Crystal, Space group, System, Functional, Remark, Result
O4Rb3Tl2, "C2/c, No. 15", -, DFT-r2SCAN, -, nearest-neighbour Tl–O distance 2.22 Å; nearest-neighbour Rb–O distance 2.84 Å
Ag2MgO4, I41/a, "(211) surface, ending in Ag over O and, on the other side, ending in 2 O over MgO", DFT-r2SCAN, -, "average surface energy of the two slab faces 1.01 J/m^2; average of the principal surface stresses (mean of both faces, tension positive) 1.6 N/m"
CuLa5Pb3, "P63/mcm, No. 193", -, DFT-r2SCAN, -, compression modulus 49 GPa
La0.5Bi0.5Lu0.5Y0.5O3/BaZrO3 heterostructure on BaZrO3(001), -, -, a dielectric-dependent hybrid with spin–orbit coupling, this method failed a lab check: barrier for electrons, barrier height for electrons going from the first layer to the second layer 0.207 eV